Computed values

At the hybrid DFT (HSE06) level, BeWN2 in P63mc shows a conventional cell volume (Z = 2) of 70.08 Å³ and a volume per atom of 8.760 Å³.
According to DFT (LDA), N4 Y1 Zr3 in Pm3̄m has a conventional cell volume (Z = 1) of 95.78 Å³.
According to DFT (r2SCAN), Ti2TaNi in P4/mmm has a conventional cell volume (Z = 1) of 61.97 Å³.
At the DFT-PBEsol level, Co1 Ir3 in Pm3̄m shows a conventional cell volume of 52.68 Å³ and a number of formula units Z of 1.
According to DFT (r2SCAN), Co2 N3 Nb1 Sr1 in Cmcm has a conventional cell volume of 392.0 Å³, a number of atoms in the cell of 28 and a volume per atom of 14.00 Å³.
According to r²SCAN+rVV10, Al3 Os2 in I4/mmm has a conventional cell volume of 135.8 Å³, a number of formula units Z of 2 and a volume per atom of 13.58 Å³.
According to DFT-PBEsol, Cd1 Mg1 O4 Zn2 in R3m has a conventional cell volume (hexagonal axes) of 307.1 Å³ and a number of formula units Z of 3.
According to PET-OMat-S (machine-learned potential), tetragonal diplatinum silicide has a conventional cell volume of 94.46 Å³, a number of formula units Z of 2 and a volume per atom of 15.74 Å³.
According to r²SCAN+D4, chalcopyrite AgAlSe2 in I-42d has a conventional cell volume of 389.0 Å³ and a number of atoms in the cell of 16.
According to SevenNet-0 (machine-learned potential), Ge1 Hf2 O6 in I4/mmm has a conventional cell volume of 188.4 Å³ and a number of atoms in the cell of 18.
At the MACE-MPA-0 (machine-learned potential) level, Ba2 Ge1 Si1 Zn2 in P6̄m2 shows a conventional cell volume (6 atoms) of 168.3 Å³.
At the DFT-PBE level, hafnium orthosilicate in Cmmm shows a conventional cell volume (Z = 2) of 124.3 Å³ and a volume per atom of 10.36 Å³.
According to OFR2, antifluorite dimagnesium germanide in Fm3̄m has a conventional cell volume of 252.2 Å³ and a number of formula units Z of 4.
According to DFT-PBEsol, Al2 Co4 Ni1 Pt1 in Cmmm has a conventional cell volume of 186.5 Å³ and a number of formula units Z of 2.
At the DFT (r2SCAN) level, Y2Co3CuGe4 in P-4m2 shows a conventional cell volume of 159.5 Å³ and a number of formula units Z of 1.
According to PET-OMAD-S (machine-learned potential), Ag1 Al3 in Cmmm has a conventional cell volume (8 atoms) of 130.3 Å³.
According to DFT (LDA), Hf1 Nb1 Pb1 Ti1 in P4mm has a conventional cell volume (Z = 1) of 76.00 Å³.
At the MACE-MPA-0 (machine-learned potential) level, Ba2 O6 Ti1 Zr1 in Amm2 shows a conventional cell volume of 292.2 Å³ and a number of atoms in the cell of 20.
At the DFT (r2SCAN) level, ordered Mg₁.₅Zn₁.₅Pd in Cmcm shows a conventional cell volume (32 atoms) of 524.5 Å³.
At the DFT-PBEsol level, La3 Pt1 Rh2 Sn3 in P6̄2m shows a conventional cell volume of 202.7 Å³ and a number of formula units Z of 1.
At the r²SCAN+rVV10 level, In2 Se1 Te2 in Cc shows a conventional cell volume of 678.8 Å³ and a number of formula units Z of 4.
According to PET-MAD-S 1.6 (machine-learned potential), strontium magnesium tungstate in I4/m has a conventional cell volume of 247.3 Å³ and a number of atoms in the cell of 20.
At the DFT (LDA) level, YGaI4 in C2/m shows a conventional cell volume (Z = 2) of 442.7 Å³.
At the r²SCAN+rVV10 level, Rh1 Sb1 Se3 in Pnma shows a conventional cell volume (20 atoms) of 450.2 Å³.
At the PET-OMat-S (machine-learned potential) level, NiAs-type SnCu in P6₃/mmc shows a conventional cell volume of 77.62 Å³ and a number of atoms in the cell of 4.
At the DFT (r2SCAN) level, Ca1 Mg1 N2 in P6₃/mmc shows a conventional cell volume of 97.28 Å³, a number of atoms in the cell of 8 and a volume per atom of 12.16 Å³.
At the r²SCAN+rVV10 level, Ba3La3YSe8 in R-3m shows a conventional cell volume (hexagonal axes) of 1475 Å³, a number of formula units Z of 3 and a volume per atom of 32.77 Å³.
According to DFT (r2SCAN), As3 Ca3 Zr4 in Cmcm has a conventional cell volume of 938.8 Å³ and a number of formula units Z of 4.
At the DFT (LDA) level, Al3 Ge1 Nb1 O14 Si1 Sr3 in P3 shows a conventional cell volume of 285.8 Å³, a number of atoms in the cell of 23 and a volume per atom of 12.42 Å³.
At the DFT (r2SCAN) level, BaNbTeO6 in P-31c shows a conventional cell volume of 289.6 Å³, a number of atoms in the cell of 18 and a volume per atom of 16.09 Å³.
At the HSEsol level, indium titanate in Pnma shows a conventional cell volume of 369.3 Å³, a number of formula units Z of 4 and a volume per atom of 11.54 Å³.
According to SCAN, GeSn5N8 in F-43m has a conventional cell volume of 707.9 Å³ and a number of formula units Z of 4.